DFT results

Crystal & Symmetry & System & Method & Remark & Result \\
\hline
tetragonal BeP2 (beryllium phosphide) & P41212 & conduction electrons & HSE06 with spin–orbit coupling & - & S (600 K, doping 1e+18 cm⁻³) -618 uV/K; S (600 K, doping 1e+19 cm⁻³) -420 uV/K; S (600 K, doping 1e+20 cm⁻³) -224 uV/K; S (600 K, doping 1e+21 cm⁻³) -70 uV/K \\
rhombohedral NaInS2 (sodium indium sulfide) & R-3m & conduction electrons & HSE06 with spin–orbit coupling & - & S (600 K, doping 1e+18 cm⁻³) -571 uV/K; S (600 K, doping 1e+19 cm⁻³) -374 uV/K; S (600 K, doping 1e+20 cm⁻³) -188 uV/K; S (600 K, doping 1e+21 cm⁻³) -62 uV/K \\
Sb2OSeS & C2/m & holes & r2SCAN with spin–orbit coupling & The undoped crystal's own electrons and holes change the coefficient by 10 μV/K or more up to 10¹⁸ per cm³ at 900 K, and the second set's often at heavier doping and lower temperature too. Those values hang on the gap, and on giving electrons and holes the same relaxation time. r2SCAN usually makes a gap too narrow. HSE06 gives these bands a gap of 1.57 eV & S (600 K, doping 1e+18 cm⁻³) 692 uV/K; S (600 K, doping 1e+19 cm⁻³) 494 uV/K; S (600 K, doping 1e+20 cm⁻³) 298 uV/K; S (600 K, doping 1e+21 cm⁻³) 118 uV/K \\
1T-PtS2 & - & free holes & HSE06 with spin–orbit coupling & - & S (600 K, doping 1e+18 cm⁻³) 678 uV/K; S (600 K, doping 1e+19 cm⁻³) 480 uV/K; S (600 K, doping 1e+20 cm⁻³) 284 uV/K; S (600 K, doping 1e+21 cm⁻³) 104 uV/K \\
Ba2Zr7O16 & R-3 & holes & r2SCAN with spin–orbit coupling & - & S (600 K, doping 1e+18 cm⁻³) 749 uV/K; S (600 K, doping 1e+19 cm⁻³) 551 uV/K; S (600 K, doping 1e+20 cm⁻³) 355 uV/K; S (600 K, doping 1e+21 cm⁻³) 178 uV/K \\
orthorhombic YIrGe2 (yttrium iridium germanide) & Immm & conduction electrons & HSE06 with spin–orbit coupling & - & S (600 K, doping 1e+18 cm⁻³) -10 uV/K; S (600 K, doping 1e+19 cm⁻³) -10 uV/K; S (600 K, doping 1e+20 cm⁻³) -10 uV/K; S (600 K, doping 1e+21 cm⁻³) -9 uV/K \\
rhombohedral K2BaMo2O8 (potassium barium molybdenum oxide) & R-3m & free holes & r2SCAN with spin–orbit coupling & The holes are so heavy that they may hop rather than move in bands, which the calculation assumes & S (600 K, doping 1e+18 cm⁻³) 816 uV/K; S (600 K, doping 1e+19 cm⁻³) 618 uV/K; S (600 K, doping 1e+20 cm⁻³) 420 uV/K; S (600 K, doping 1e+21 cm⁻³) 228 uV/K \\
rhombohedral BaMg2(PO4)2 & R-3 & conduction electrons & r2SCAN with spin–orbit coupling & - & S (600 K, doping 1e+18 cm⁻³) -479 uV/K; S (600 K, doping 1e+19 cm⁻³) -284 uV/K; S (600 K, doping 1e+20 cm⁻³) -113 uV/K \\
monoclinic Ba2Cu2HfSe5 (barium copper hafnium selenide) & C2/m & conduction electrons & r2SCAN with spin–orbit coupling & The undoped crystal's own electrons and holes change the coefficient by 10 μV/K or more up to 10¹⁸ per cm³ at 300 K, up to 10¹⁹ at 600 K and up to 10²⁰ at 900 K, and the second set's often at heavier doping and lower temperature too. Those values hang on the gap, and on giving electrons and holes the same relaxation time. r2SCAN usually makes a gap too narrow. HSE06 gives these bands a gap of 0.67 eV & S (600 K, doping 1e+18 cm⁻³) -103 uV/K; S (600 K, doping 1e+19 cm⁻³) -222 uV/K; S (600 K, doping 1e+20 cm⁻³) -176 uV/K; S (600 K, doping 1e+21 cm⁻³) -44 uV/K \\
Ag5VO4F2 & Amm2 & holes & r2SCAN with spin–orbit coupling & The undoped crystal's own electrons and holes change the coefficient by 10 μV/K or more up to 10¹⁹ per cm³ at 900 K, and the second set's often at heavier doping and lower temperature too. Those values hang on the gap, and on giving electrons and holes the same relaxation time. r2SCAN usually makes a gap too narrow. HSE06 gives these bands a gap of 1.97 eV & S (600 K, doping 1e+18 cm⁻³) 741 uV/K; S (600 K, doping 1e+19 cm⁻³) 544 uV/K; S (600 K, doping 1e+20 cm⁻³) 346 uV/K; S (600 K, doping 1e+21 cm⁻³) 150 uV/K \\
La6UO12 & R-3 & holes & HSE06 with spin–orbit coupling & The holes are so heavy that they may hop rather than move in bands, which the calculation assumes & S (600 K, doping 1e+18 cm⁻³) 839 uV/K; S (600 K, doping 1e+19 cm⁻³) 641 uV/K; S (600 K, doping 1e+20 cm⁻³) 442 uV/K; S (600 K, doping 1e+21 cm⁻³) 240 uV/K \\
trigonal Sr3ZnSb2O9 & P-3m1 & conduction electrons & r2SCAN with spin–orbit coupling & - & S (600 K, doping 1e+18 cm⁻³) -402 uV/K; S (600 K, doping 1e+19 cm⁻³) -212 uV/K; S (600 K, doping 1e+20 cm⁻³) -70 uV/K \\
trigonal CdSb2O6 & P-31m & conduction electrons & r2SCAN with spin–orbit coupling & - & S (600 K, doping 1e+18 cm⁻³) -415 uV/K; S (600 K, doping 1e+19 cm⁻³) -223 uV/K; S (600 K, doping 1e+20 cm⁻³) -75 uV/K \\
orthorhombic Sr2ScAlSe5 (strontium scandium aluminum selenide) & Cmc21 & conduction electrons & HSE06 with spin–orbit coupling & - & S (600 K, doping 1e+18 cm⁻³) -537 uV/K; S (600 K, doping 1e+19 cm⁻³) -341 uV/K; S (600 K, doping 1e+20 cm⁻³) -160 uV/K; S (600 K, doping 1e+21 cm⁻³) -32 uV/K \\
palmierite-type Sr3(PO4)2 & - & free holes & r2SCAN with spin–orbit coupling & - & S (600 K, doping 1e+18 cm⁻³) 786 uV/K; S (600 K, doping 1e+19 cm⁻³) 587 uV/K; S (600 K, doping 1e+20 cm⁻³) 390 uV/K; S (600 K, doping 1e+21 cm⁻³) 198 uV/K \\
tetragonal CuBO2 & I-42d & conduction electrons & HSE06 with spin–orbit coupling & - & S (600 K, doping 1e+18 cm⁻³) -498 uV/K; S (600 K, doping 1e+19 cm⁻³) -303 uV/K; S (600 K, doping 1e+20 cm⁻³) -128 uV/K \\